PET-MAD-S 1.6 (machine-learned potential) run on Ag1 O8 Sc1 W2 (I-4m2, no. 119) finished: cell volume = 331.0 Å³, number of formula units Z = 2
r2SCAN run on Cu1 Ni1 Pd1 Sn1 (Pmmm, no. 47) finished: cell volume (Z = 1) = 56.71 Å³, volume per atom = 14.18 Å³
rigid-ion Morse (force field) run on O5 Sr4 Zn1 (I4/mmm, no. 139) finished: cell volume = 315.4 Å³, number of atoms in the cell = 20
optB88-vdW run on As1 Ga4 Sb3 (I-42m, no. 121) finished: cell volume = 450.9 Å³, number of formula units Z = 2
PBEsol+D3(BJ) run on 3C-SiC (F-43m) finished: cell volume (Z = 4) = 82.48 Å³
HSE06 run on As1 Cs2 P1 Zn2 (C2/m, no. 12) finished: cell volume = 719.8 Å³, number of formula units Z = 4
PBEsol run on Ag1 Cu4 Ta1 (F-43m, no. 216) finished: cell volume = 311.7 Å³, number of formula units Z = 4
r2SCAN run on Al1 Ga1 Ta1 Ti1 (Pmmm, no. 47) finished: cell volume = 63.79 Å³, number of atoms in the cell = 4
r2SCAN run on As1 O6 Rb2 V1 (P-1, no. 2) finished: cell volume = 399.2 Å³, number of atoms in the cell = 20
Stillinger-Weber (force field) run on Cd3S2Se (P3m1) finished: cell volume (12 atoms) = 309.1 Å³, volume per atom = 25.76 Å³
r2SCAN run on Au1 Ge1 O5 Sc1 (P212121, no. 19) finished: cell volume (Z = 4) = 366.7 Å³
PBEsol run on Si1 Ta1 Ti1 (I4/mmm, no. 139) finished: cell volume (12 atoms) = 183.4 Å³